{"formula": "rubidium mercury fluoride (Rb2HgF6)", "sg": "I4/mmm, No. 139", "xc": "r²SCAN", "cell volume (18 atoms) [Å³]": 449.6, "volume per atom [Å³]": 24.98}
{"formula": "ZrMoGe2Sb2", "sg": "P4mm", "xc": "optB86b-vdW", "cell volume V [Å³]": 117.9, "number of atoms in the cell": 6, "volume per atom [Å³]": 19.64}
{"formula": "Ta-Nb-Ru compound Ta3NbRu12", "sg": "Im-3m, No. 229", "xc": "GAM", "unit cell volume [Å³]": 470.7, "number of formula units Z": 2}
{"formula": "WGeTi", "sg": "I4mm, No. 107", "xc": "PBE+rVV10L", "volume of the unit cell [Å³]": 93.45, "number of atoms in the cell": 6}
{"formula": "sodium ruthenium oxide (NaRuO3)", "sg": "P-31c, No. 163", "xc": "r²SCAN", "unit-cell volume [Å³]": 246.8, "number of atoms in the cell": 20, "volume per atom [Å³]": 12.34}
{"formula": "Ag2SiO3", "sg": "P212121, No. 19", "xc": "GGA-PBEsol", "cell volume V (Z = 4) [Å³]": 316.3}
{"formula": "thallium hafnium fluoride (Tl2HfF6)", "sg": "P-3m1, No. 164", "xc": "r2SCAN+rVV10", "unit-cell volume (9 atoms) [Å³]": 149.3}
{"formula": "AuAlTe2", "sg": "P-3m1", "xc": "r²SCAN", "cell volume V [Å³]": 98.18, "number of formula units Z": 1, "volume per atom [Å³]": 24.54}
{"formula": "δ-Pd2Al3", "sg": "P-3m1, No. 164", "xc": "r²SCAN", "volume of the unit cell (5 atoms) [Å³]": 79.50}
{"formula": "magnesium zinc platinum oxide (MgZnPt2O6)", "sg": "R3, No. 146", "xc": "r²SCAN", "unit cell volume (hexagonal axes) [Å³]": 324.6, "number of formula units Z": 3}
{"formula": "Ba10N5Cl4F", "sg": "R-3m, No. 166", "xc": "r2SCAN+rVV10", "conventional cell volume (hexagonal axes) [Å³]": 1576, "number of atoms in the cell": 60}
{"formula": "magnesium zinc oxide (Mg6ZnO7)", "sg": "R-3m, No. 166", "xc": "PET-OMAD-S+D3(BJ) (machine-learned potential)", "cell volume V (hexagonal axes) [Å³]": 386.2, "number of atoms in the cell": 42}
{"formula": "In2STe2", "sg": "Imm2, No. 44", "xc": "HSE", "volume of the conventional unit cell (Z = 2) [Å³]": 343.3}
{"formula": "potassium gold carbide (KAuC2)", "sg": "P4/mmm, No. 123", "xc": "PET-OMat-S (machine-learned potential)", "unit cell volume (Z = 1) [Å³]": 98.99, "volume per atom [Å³]": 24.75}
{"formula": "Cu2BrCl", "sg": "Cm, No. 8", "xc": "GFN1-xTB (tight binding)", "cell volume [Å³]": 542.4, "number of formula units Z": 6}
{"formula": "barium zinc tantalum oxide (Ba7ZnTa16O48)", "sg": "Cm, No. 8", "xc": "B3LYP", "cell volume V (Z = 2) [Å³]": 2297, "volume per atom [Å³]": 15.95}
{"formula": "Ta-Cr-Co compound TaCr2Co5", "sg": "Cmmm, No. 65", "xc": "r2SCAN+rVV10", "conventional cell volume [Å³]": 178.9, "number of atoms in the cell": 16}
{"formula": "LaCu16Hg7AlSi7Te32", "sg": "P-42m, No. 111", "xc": "HSEsol", "cell volume V (64 atoms) [Å³]": 1785}
{"formula": "orthorhombic PtSi", "sg": "Pnma, No. 62", "xc": "GGA-PBEsol", "unit cell volume (Z = 4) [Å³]": 119.1}
{"formula": "In2Ga2P3As", "sg": "R3m, No. 160", "xc": "LDA", "unit cell volume (hexagonal axes) [Å³]": 547.1, "number of atoms in the cell": 24}
{"formula": "lead zirconium hafnium oxide (Pb5Zr3Hf2O15)", "sg": "R3m, No. 160", "xc": "MACE-MPA-0 (machine-learned potential)", "volume of the unit cell (hexagonal axes) [Å³]": 1130, "number of atoms in the cell": 75, "volume per atom [Å³]": 15.06}
{"formula": "La-Fe-Ir-Ga compound La2FeIr4Ga3", "sg": "P-4m2, No. 115", "xc": "GGA-PBEsol", "remark": "not the ground state", "volume of the conventional unit cell [Å³]": 182.4, "number of atoms in the cell": 10}
{"formula": "lanthanum scandium palladium silicide (La2ScPd4Si3)", "sg": "P-4m2, No. 115", "xc": "r²SCAN", "cell volume (10 atoms) [Å³]": 192.9}
{"formula": "BaBiO2Br", "sg": "P4/nmm, No. 129", "xc": "r2SCAN+rVV10", "volume of the conventional unit cell [Å³]": 212.9, "number of formula units Z": 2, "volume per atom [Å³]": 21.29}
{"formula": "Ag-In compound AgIn2", "sg": "P-3m1, No. 164", "xc": "MACE-MPA-0 (machine-learned potential)", "unit cell volume [Å³]": 70.56, "number of atoms in the cell": 3, "volume per atom [Å³]": 23.52}
{"formula": "LuRu3B2", "sg": "P6/mmm", "xc": "MACE-MPA-0 (machine-learned potential)", "conventional cell volume (6 atoms) [Å³]": 78.82, "volume per atom [Å³]": 13.14}
{"formula": "CuSiTe3", "sg": "R-3, No. 148", "xc": "HSE06+D3(BJ)", "unit cell volume (hexagonal axes) [Å³]": 705.7, "number of atoms in the cell": 30, "volume per atom [Å³]": 23.52}
{"formula": "La-Pt-Ag compound LaPtAg2", "sg": "Cmcm, No. 63", "xc": "GGA-PBE", "volume of the unit cell (Z = 4) [Å³]": 355.7}
{"formula": "PtAsTe4", "sg": "C2/m, No. 12", "xc": "r2SCAN+rVV10", "cell volume V [Å³]": 313.9, "number of formula units Z": 2}
{"formula": "Ba2Ir2AgRhB4", "sg": "C222, No. 21", "xc": "GGA-PBEsol", "unit cell volume (20 atoms) [Å³]": 345.7}
{"formula": "perovskite PrScO3", "xc": "r²SCAN", "unit cell volume [Å³]": 263.0, "number of formula units Z": 4}
{"formula": "potassium sodium lithium selenide (K2NaLiSe2)", "sg": "P-4m2, No. 115", "xc": "WC", "cell volume [Å³]": 159.2, "number of formula units Z": 1}